First-principles data

Sc4CoPt2Zn (R-3m) was studied in r²SCAN, where its Fermi-level DOS projected onto Sc 3d orbitals (per eV per Sc atom) equals 0.38, its Fermi-level DOS projected onto Co 3d orbitals (per eV per Co atom) equals 0.16, its Fermi-level DOS projected onto Pt 5d orbitals (per eV per Pt atom) equals 0.16 and its Fermi-level DOS projected onto Zn 3d orbitals (per eV per Zn atom) equals 0.008.

P-3m1 HfS2(0001) on C2221 Y3TaO7(110) was studied in r2SCAN+rVV10, where its work per unit area to separate the interface into two free surfaces equals 0.855 J/m2, its minimum distance across the interface d_min equals 1.99 Å and its interfacial dipole energy equals 0.592 eV.

Within r2SCAN+rVV10, Cs2Gd6N2Te7 (C2/m) (at 300 K) is found to have a median speed of heat-carrying phonons along the lowest-κ direction of 0.93 km/s and a median heat-carrier lifetime in the least thermally conductive direction of 20 ps.

InF2 (indium fluoride) (Fm-3m) was studied in a learned potential, harmonic, on a structure that the potential relaxed and DFT didn't, where its frequency of the softest zone-centre optic mode with a machine-learning interatomic potential (negative when imaginary) equals 108 cm-1, its ML-potential frequency of the top Gamma-point phonon excluding the LO shift equals 240 cm-1, its lowest cell-doubling zone-boundary phonon frequency (MLIP, imaginary modes shown as negative) equals -341 cm-1, its frequency of the most unstable phonon mode with a machine-learned interatomic potential (negative, or 0 if all modes are stable) equals -341 cm-1 and its highest phonon frequency from a machine-learned interatomic potential equals 240 cm-1.

intermetallic ScTi4Mn2 (I4/mmm) (double counting: fixed, bands: r2scan, kelvin: 600) was studied in r2SCAN+DMFT at 600 K with a fixed double counting, where its magnetic-ion share of the DMFT DOS at the gap edge where that share is smaller (0 if gapless or if a wide band sets the gap) equals 0.00 %.

C7H4CdN4O3 (P21/c) was studied in r2SCAN+rVV10 shifted to the HSE06 gap, where its E_onset (direct absorption, α = 1/μm) equals 4.54 eV, its computed energy difference ΔE (absorption onset minus band gap) equals 0.03 eV, its E_onset (direct absorption, α = 10/μm) equals 4.61 eV, its linear absorption coefficient (direct transitions, 589 nm) equals 0.00 per μm and its theoretical maximum power conversion efficiency of a 0.5 μm thick solar cell from direct absorption equals 0.0 %.

Within r²SCAN, Ba2InPaO6 (barium indium protactinium oxide) (Fm-3m) is found to have an average partial charge on barium by Bader partitioning of 1.60 e, an average partial charge on indium by Bader partitioning of 1.96 e, an average partial charge on protactinium by Bader partitioning of 2.88 e and an average partial charge on oxygen by Bader partitioning of -1.34 e.

LiAlPO4F (P-1) was studied in r²SCAN, where its occupation n_2p per F atom equals 5.7 and its F 2p-band center vs. VBM (occupied states) equals -4.68 eV.

Within r2SCAN+rVV10, intermetallic CaMgGa2 (I-42d) is found to have a formation energy of 0.0 eV/atom.

Within HSE, Na3Mg2H7 (sodium magnesium hydride) (I4/mmm) is found to have a computed bandgap energy of 4.2 eV.

ordered NaI0.8Br0.2 (I4/mmm) was studied in r2SCAN+rVV10 shifted to the HSE06 gap, where its ordinary refractive index at 589 nm equals 1.87 and its refractive index nc at 589 nm equals 1.86.

Within r²SCAN, Mn diffusing interstitially in aluminium nitride (P63mc) (wurtzite, 1+ charge state) (remark: The lowest form's or the saddle's largest moves, in the smaller cell and then in HSE06, add up to over 0.8 Å, so HSE06's value is less sure; At the highest saddle the closed shell isn't the lowest electronic state; If the spin changes on the way, to 4 unpaired electrons, the barrier in r2SCAN could be as low as 0.92 eV; If the spin changes on the way, to 4 unpaired electrons, the barrier in HSE06 could be as low as 0.72 eV; If the spin changes on the way, to 2 unpaired electrons, the barrier in r2SCAN in the smaller cell could be as low as 1.69 eV) is found to have a migration energy barrier Em parallel to the (0 0 1) plane of 3.19 eV and an upper bound on the 3D migration barrier of 4.13 eV.

Within r²SCAN, Mn2SbAs (P-6m2) is found to have a formation energy of -0.3 eV/atom.

Cl on O's site in C15H12Br2N2O3 (Cc) (site 4a at 0.22 0.09 0.71) was studied in HSE, where its (+/0) charge transition level above the VBM equals 1.78 eV and its (+/0) charge transition level below the CBM equals 1.40 eV.

Sr2Pd2Pt2P3 (I-4m2) was studied in r²SCAN, where its formation energy equals -1.0 eV/atom.

Within r²SCAN, Ca2PtO4 (Cmmm) (at 300 K) is found to have a frequency below which phonons contribute 50% of κL in 100 nm grains of 126 cm-1 and a frequency below which phonons contribute 90% of κL in 100 nm grains of 254 cm-1.